[GGA-PBE] cubic Mg2Si: cell volume V = 257.4 Å³, number of formula units Z = 4
[r²SCAN] MnAu6Ge [#139]: cell volume = 280.5 Å³, number of formula units Z = 2
[GAM] Sc3AgGa2 [P4/mmm]: unit cell volume (6 atoms) = 118.1 Å³, volume per atom = 19.68 Å³
[HSE] Ti2GeSi3 [#123]: unit cell volume = 173.9 Å³, number of formula units Z = 2
[r²SCAN] KNaBeH4 [P63]: unit cell volume (14 atoms) = 195.4 Å³
[MACE-MPA-0+D3(BJ) (machine-learned potential)] MgAcGeBr [#166]: unit cell volume (hexagonal axes) = 703.7 Å³, number of formula units Z = 6
[r²SCAN] Zn2ZrTiSn2O10 [#8]: unit cell volume (32 atoms) = 410.8 Å³, volume per atom = 12.84 Å³
[revTPSS] SnPb4SeTe4 [#160]: unit cell volume (hexagonal axes) = 977.1 Å³, number of atoms in the cell = 30, volume per atom = 32.57 Å³
[r²SCAN] Ru7Ga3 [C2/m]: unit cell volume = 274.5 Å³, number of formula units Z = 2, volume per atom = 13.73 Å³
[GGA-PBEsol] GaBAl2As2Sb2 [#8]: conventional cell volume (Z = 2) = 366.1 Å³
[GGA-PBE] LiZn3 [#194]: unit cell volume = 115.8 Å³, number of formula units Z = 2
[r²SCAN] Ba4Nb25O40 [#10]: cell volume = 900.5 Å³, number of atoms in the cell = 69
[r²SCAN] Mg15Fe [#187]: unit cell volume (16 atoms) = 345.8 Å³
[GGA-PBEsol] CaCu2Si [#166]: cell volume V (hexagonal axes, 12 atoms) = 210.1 Å³
[GGA-PBEsol] Cs2RuF2I4 [#139]: cell volume (18 atoms) = 682.2 Å³
[MACE-MPA-0 (machine-learned potential)] Pd2Ni3 [#71]: unit-cell volume = 128.6 Å³, number of atoms in the cell = 10
[r2SCAN+rVV10] Hf2ZrNi4Ge2Si2 [#71]: unit cell volume = 312.3 Å³, number of atoms in the cell = 22
[GGA-PBE] P4As [I4/mmm]: unit cell volume = 178.9 Å³, number of formula units Z = 2, volume per atom = 17.89 Å³
[r²SCAN] In2SnS5 [#1]: conventional cell volume (8 atoms) = 239.4 Å³
[PET-OMAD-S (machine-learned potential)] Na2CdSnSe4 [I-42m]: unit cell volume = 391.7 Å³, number of atoms in the cell = 16, volume per atom = 24.48 Å³
[r2SCAN+rVV10] SnAsBr [#156]: unit-cell volume (Z = 1) = 85.35 Å³, volume per atom = 28.45 Å³
[r²SCAN] Na2LiP3O9·4H2O [P-1]: cell volume = 569.2 Å³, number of formula units Z = 2, volume per atom = 10.54 Å³
[r²SCAN] CuZnF4 [#15]: volume of the conventional unit cell = 272.6 Å³, number of atoms in the cell = 24
[r²SCAN] SrCa3Ir2Ag2N2 [#65]: volume of the conventional unit cell (20 atoms) = 400.0 Å³